1. BiAg$_{2}$CaSb (P4/nmm), Mössbauer hyperfine parameters of 121Sb: r²SCAN+rVV10 isomer shift against InSb (Sb) 1.51 mm/s, quadrupole coupling (Sb) -3.26 mm/s, field gradient Vzz (Sb) 7.43 ×10²¹ V/m², field gradient's asymmetry (Sb) 0.00
2. alpha′-Ag3In (Pm-3m), neutral Ag vacancy, Ag-rich: r²SCAN unrelaxed formation energy 0.59 eV, change of net moment 0.0 μB
3. Al$_{2}$InAsP$_{2}$ (P3m1): LDA mean electron mass 0.34 m_e
4. Nb$_{3}$MnS$_{6}$ (P6$_{3}$22): r²SCAN vibrational free energy (50 K) 47 meV/atom, vibrational free energy (100 K) 45 meV/atom, vibrational free energy (200 K) 34 meV/atom, vibrational free energy (298 K) 13 meV/atom, vibrational free energy (600 K) -90 meV/atom, vibrational free energy (1000 K) -285 meV/atom
5. CdMg$_{3}$Te$_{4}$ (P-43m), n-type carriers: HSE06+SOC highest power factor over relaxation time (300 K) 1.8 ×10¹⁰ W/(m K² s), highest power factor over relaxation time (600 K) 6.6 ×10¹⁰ W/(m K² s), highest power factor over relaxation time (900 K) 15 ×10¹⁰ W/(m K² s)
6. skutterudite CoAs$_{3}$, interstitial H atom, growth conditions giving the lowest defect formation energy: r²SCAN with HSE06 band edges formation energy with Fermi level at valence band top (charge +1) 1.73 eV, formation energy with Fermi level at valence band top (charge 0) 1.67 eV, formation energy with Fermi level at valence band top (charge -1) 2.26 eV
7. LaPtGa4 (Cmcm): r²SCAN field gradient Vzz (La) 6.89 ×10²¹ V/m², field gradient's asymmetry (La) 0.14, quadrupole coupling size (La) 34.3 MHz, highest NQR line (La) 7.34 MHz
8. AlAg$_{6}$ (C2/m): r²SCAN lowest optical phonon at the zone centre (negative if imaginary) 61.50 cm⁻¹
9. tetragonal BiF8NaPd2 (No. 97): r²SCAN mean Bader charge (Na) 0.92 e, mean Bader charge (Bi) 2.30 e, mean Bader charge (Pd) 1.17 e, mean Bader charge (F) -0.70 e
10. Al$_{4}$EuBaO$_{8}$ (P-31m): r²SCAN quadrupole coupling size (Eu) 266 MHz, highest NQR line (Eu) 79.7 MHz, field gradient Vzz (Al) 0.46 ×10²¹ V/m², field gradient's asymmetry (Al) 0.00, quadrupole coupling size (Al) 1.62 MHz, highest NQR line (Al) 0.486 MHz
11. Li2SnN2 (P-3m1): TASK calculated excess of the least direct gap over the band gap in TASK 0.22 eV
12. Al$_{3}$TaTi$_{2}$ (Cmmm), -3.6% uniaxial deformation along [100], cell otherwise fixed: r²SCAN density of states within about 0.2 eV of the Fermi level 0.599 states/eV per atom, energy relative to the unstrained cell 14.19 meV/atom, uniaxial stress, positive in tension -7.407 GPa